Simulation summary

- In2TeS4 (space group No. 87): HSEsol conventional cell volume (14 atoms) 357.6 Å³, volume per atom 25.54 Å³
- K3BAs2 (space group C2/c): r2SCAN+rVV10 conventional cell volume 726.5 Å³, number of formula units Z 4